tetragonal Ag2ZnGeS4 (#121) / MACE-MPA-0 (machine-learned potential) / lowest zone-center optical phonon frequency (negative if imaginary): 45.86 cm^-1
orthorhombic scandium nickel germanide Sc2Ni2Ge (#71), +3% (010) biaxial strain / HSE03 / lowest zone-center optical phonon frequency (negative if imaginary): 118.4 cm^-1
tetragonal V2MoAl intermetallic (#131) / MACE-MPA-0 (machine-learned potential) / lowest zone-center optical phonon frequency (negative if imaginary): 69.98 cm^-1
tetragonal zirconium titanium silver nitride ZrTi2AgN (#123), [110] axis strained uniaxially by +1% / PBEsol / lowest zone-center optical phonon frequency (negative if imaginary): 119.2 cm^-1
orthorhombic yttrium aluminum silicide Y2AlSi2 (#71) / r2SCAN / lowest zone-center optical phonon frequency (negative if imaginary): 143.6 cm^-1
Ta2VB4 (Immm) / PBEsol / lowest zone-center optical phonon frequency (negative if imaginary): 156.8 cm^-1
tetragonal Au4Al3 intermetallic (#139), [110]–[001] shear strain: +5.4% / EAM (force field) (remark: doubtful: it relaxed to a cell whose proportions differ from the given one's by over 8%) / lowest zone-center optical phonon frequency (negative if imaginary): 40.35 cm^-1
Hf2V3Ag (R-3m) / MACE-MPA-0 (machine-learned potential) / lowest zone-center optical phonon frequency (negative if imaginary): 66.72 cm^-1
rhombohedral In5Ga2P3As4 (#160) / PET-MAD-S 1.6 (machine-learned potential) / lowest zone-center optical phonon frequency (negative if imaginary): 28.06 cm^-1 / lattice thermal conductivity (κ_xx + κ_yy + κ_zz)/3 at 300 K: 14.15 W/(m·K) / κ_L perpendicular to c at 300 K: 14.68 W/(m·K) / c-axis κ_lat at 300 K: 13.09 W/(m·K) / directionally averaged lattice thermal conductivity at 300 K without isotope scattering: 14.21 W/(m·K)
Zn7S3Te4 (Imm2) / Stillinger-Weber (force field) / lowest zone-center optical phonon frequency (negative if imaginary): 44.40 cm^-1
monoclinic AgAsO3 (#12) / PET-OMAD-S (machine-learned potential) / lowest zone-center optical phonon frequency (negative if imaginary): 59.41 cm^-1
4H-SiC (#186) / r2SCAN / lowest zone-center optical phonon frequency (negative if imaginary): 200.3 cm^-1 / lattice thermal conductivity (κ_xx + κ_yy + κ_zz)/3 at 300 K: 407.8 W/(m·K) / κ_L perpendicular to c at 300 K: 438.0 W/(m·K) / c-axis κ_lat at 300 K: 347.5 W/(m·K) / directionally averaged lattice thermal conductivity at 300 K without isotope scattering: 460.3 W/(m·K); vs measured: thermal conductivity 4.9 W/(cm K) (4H, 300 K), thermal conductivity 4.8 W/(cm K), or 480 W/(m K) (4H, single crystal, 5e+15 carriers per cm³, in the basal plane, 298 K, n-type, steady-state temperature difference), thermal conductivity 324 W/(m K) (4H, single crystal, along c, 300 K, semi-insulating)
cubic ScIrCoGa intermetallic (#216) / PBEsol / lowest zone-center optical phonon frequency (negative if imaginary): 177.6 cm^-1
trigonal cesium silver lead fluoride CsAgPbF6 (#149), fixed CsNaPbF6 cell / r2SCAN / lowest zone-center optical phonon frequency (negative if imaginary): -32.92 cm^-1 / orientationally averaged electronic relative permittivity ε_r,∞: 2.232 / orientationally averaged refractive index in the long-wavelength limit: 1.494
cubic LiTaIrAl intermetallic (#216) / PET-OMat-S (machine-learned potential) / lowest zone-center optical phonon frequency (negative if imaginary): 170.3 cm^-1
NbIr (P4/mmm), -1.5% uniaxial strain along [100] / PET-OMAD-S (machine-learned potential) / lowest zone-center optical phonon frequency (negative if imaginary): 149.3 cm^-1
orthorhombic YSbO4 (#65) / LDA / lowest zone-center optical phonon frequency (negative if imaginary): 90.94 cm^-1
orthorhombic molybdenum cobalt boride Mo2CoB2 (#71) / r2SCAN / lowest zone-center optical phonon frequency (negative if imaginary): 220.6 cm^-1
rhombohedral Sn4MgSe2Te3 (#160) / MACE-MPA-0 (machine-learned potential) / lowest zone-center optical phonon frequency (negative if imaginary): 31.52 cm^-1
triclinic C10HgMn2O10 (#2), +4.5% (010) biaxial strain / rVV10 / lowest zone-center optical phonon frequency (negative if imaginary): 40.51 cm^-1
rhombohedral LaCuZn2 intermetallic (#160) / PBEsol / lowest zone-center optical phonon frequency (negative if imaginary): 74.32 cm^-1 / ρ_ab (phonon-limited, 300 K): 27.06 uOhm cm / phonon-limited electrical resistivity ρ_c at 300 K: 80.90 uOhm cm / electron-phonon coupling strength λ: 0.666 / electron mean free path (EMFP) at 300 K: 4.733 nm
rhombohedral Pb3SnSe2Te2 (#160) / r2SCAN / lowest zone-center optical phonon frequency (negative if imaginary): 13.54 cm^-1
Mg4VPAs6 (Cm) / PET-OMAD-S (machine-learned potential) / lowest zone-center optical phonon frequency (negative if imaginary): 15.32 cm^-1
tetragonal NbRh2Al intermetallic (#123) / HSE06 / lowest zone-center optical phonon frequency (negative if imaginary): 130.7 cm^-1